Calculated properties

orthorhombic MnAuGa (space group Immm, #71) / r²SCAN / net magnetization 0.0 μB per atom
orthorhombic VNiPt$_2$ (space group Pmmn, #59) / r²SCAN / DOS(E$_F$) 0.63 per eV per atom
InSn2I5 (space group I4/mcm) / r²SCAN / density 5.27 g/cc / decomposition energy ΔE$_d$ (compound minus competing phases) 31 meV atom⁻¹ / energy of cohesion 2.41 eV atom⁻¹
Rb2ZrTe3 (space group P21/c) / r2SCAN+rVV10 / stiffness coefficient c$_{11}$ 30.2 GPa / stiffness coefficient c$_{12}$ 14.4 GPa / stiffness coefficient c$_{13}$ 15.7 GPa / stiffness coefficient c$_{22}$ 24.1 GPa / stiffness coefficient c$_{23}$ 10.3 GPa / stiffness coefficient c$_{33}$ 31.2 GPa
trigonal RbFeMo$_2$O$_8$ (space group P$\bar{3}$, #147), (10$\bar{1}$0)-oriented surface, 14.8 Å film / HSEsol (remark: not the ground state) / largest single-site spin moment (m$_{max}$) 4.183 μ_B
Cu3Au-type Pt$_3$In / LDA / mean density of states in a window of roughly ±0.2 eV centred on E$_F$ 0.730 states/eV per atom / avg. Fermi velocity v$_F$ 4.049 10⁵ m/s
orthorhombic Rb$_3$CdPb$_4$ (space group Pmmn, #59) / r²SCAN / N(E$_F$) with SOC 0.35 per eV per atom
trigonal K$_2$CaMnV$_2$O$_8$ (space group P$\bar{3}$m1, #164) / GGA-PBEsol / mean atomic volume 13 A^3/atom
orthorhombic SnGeTe$_2$ (space group Pnma, #62) / r2SCAN+rVV10 (remark: elastically unstable) / stiffness coefficient c$_{11}$ 60.7 GPa / stiffness coefficient c$_{12}$ 11.0 GPa / stiffness coefficient c$_{13}$ 1.0 GPa / stiffness coefficient c$_{22}$ 50.7 GPa / stiffness coefficient c$_{23}$ 21.8 GPa / stiffness coefficient c$_{33}$ 25.9 GPa
orthorhombic Fe$_3$Pt$_4$Ga (space group Pmmm, #47) / r2SCAN + spin-orbit coupling / spin-only magnetisation 1.11 T
KLiPaS3 (space group Cmcm) / r²SCAN / net magnetization 0.0 μB per atom
tetragonal Mn$_4$PtPd$_2$Ni$_3$ (space group P4mm, #99) / HSE (remark: doubtful: it relaxed to a cell whose proportions differ from the given one's by over 8%) / theoretical bandgap 0.0 eV